DFT results

Sr₂Rh₄IrSn₃ (No. 115), 193Ir Mössbauer resonance
functional: DFT (r2SCAN)
isomer shift against Ir metal (Ir): 0.72 mm/s

Mg₄IrAg₂ (No. 166), 193Ir Mössbauer resonance
functional: DFT (r2SCAN)
isomer shift against Ir metal (Ir): -0.01 mm/s

La₅IrIn₂ (No. 55), 193Ir Mössbauer resonance
functional: DFT (r2SCAN)
isomer shift against Ir metal (Ir): 3.13 mm/s

CaLaIrGe₂ (No. 12), 193Ir Mössbauer resonance
functional: DFT (r2SCAN)
isomer shift against Ir metal (Ir): 0.73 mm/s

La₂IrPt₃Sb₄ (No. 115), 193Ir Mössbauer resonance
functional: DFT (r2SCAN)
isomer shift against Ir metal (Ir): -1.03 mm/s

MgRhIrGa (F-43m), 193Ir Mössbauer spectrum
functional: DFT (r2SCAN)
isomer shift against Ir metal (Ir): -0.75 mm/s
quadrupole splitting (Ir): 0.00 mm/s

ScNiIrGa (No. 119), 193Ir Mössbauer resonance
functional: DFT (r2SCAN)
isomer shift against Ir metal (Ir): 0.49 mm/s

GeIrO₄ (No. 65), 193Ir Mössbauer resonance
functional: DFT (r2SCAN)
isomer shift against Ir metal (Ir): -1.09 mm/s

Sr₄IrGa (No. 15), 193Ir Mössbauer resonance
functional: DFT (r2SCAN)
isomer shift against Ir metal (Ir): 1.81 mm/s

Yb2RhIrO6 (C2/m), 193Ir Mössbauer spectrum
functional: DFT (r2SCAN)
isomer shift against Ir metal (Ir): -1.28 mm/s

LaIrGa2Al4 (P4/mmm), 193Ir Mössbauer spectrum
functional: DFT (r2SCAN)
isomer shift against Ir metal (Ir): 1.02 mm/s

Zr₃RuIr₂Ga₃ (No. 189), 193Ir Mössbauer resonance
functional: DFT (r2SCAN)
isomer shift against Ir metal (Ir): 1.33 mm/s

Y5Ir2Ge (I4/mcm), 193Ir Mössbauer spectrum
functional: DFT (r2SCAN)
isomer shift against Ir metal (Ir): 2.38 mm/s

Sr₂RuIrO₆ (No. 148), 193Ir Mössbauer resonance
functional: DFT (r2SCAN)
isomer shift against Ir metal (Ir): -1.68 mm/s

La₄Ni₃Ir (No. 25), 193Ir Mössbauer resonance
functional: DFT (r2SCAN)
isomer shift against Ir metal (Ir): 2.57 mm/s

LaIrAl₅ (No. 123), 193Ir Mössbauer resonance
functional: DFT (r2SCAN)
isomer shift against Ir metal (Ir): 0.60 mm/s

C₁₂H₁₈ClIrO (No. 2), 193Ir Mössbauer resonance
functional: r2SCAN+rVV10
isomer shift against Ir metal (Ir): -0.27 mm/s

IrPd4Zn5 (P4/mmm), 193Ir Mössbauer spectrum
functional: DFT (r2SCAN)
isomer shift against Ir metal (Ir): -1.25 mm/s

NiIrO4 (Cmmm), 193Ir Mössbauer spectrum
functional: DFT (r2SCAN)
isomer shift against Ir metal (Ir): 0.70 mm/s

Tb₃Ir₂Ge₃ (No. 63), 193Ir Mössbauer resonance
functional: DFT (r2SCAN)
isomer shift against Ir metal (Ir): 0.52 mm/s

IrPt₃ (No. 166), 193Ir Mössbauer resonance
functional: DFT (r2SCAN)
isomer shift against Ir metal (Ir): -0.34 mm/s

PtAlIrO6 (P-31c), 193Ir Mössbauer spectrum
functional: DFT (r2SCAN)
isomer shift against Ir metal (Ir): -0.20 mm/s

CaIrZnAl (No. 12), 193Ir Mössbauer resonance
functional: DFT (r2SCAN)
isomer shift against Ir metal (Ir): 1.29 mm/s

iridium diselenide (No. 2), 193Ir Mössbauer resonance
functional: r2SCAN+rVV10
isomer shift against Ir metal (Ir): -0.39 mm/s